Calculated properties

[r2SCAN+rVV10] monoclinic BiScO3 (010) covered by orthorhombic ScGe2 (021) (remark: this method failed a lab check: work of separation): work of separation = 1.43 J/m^2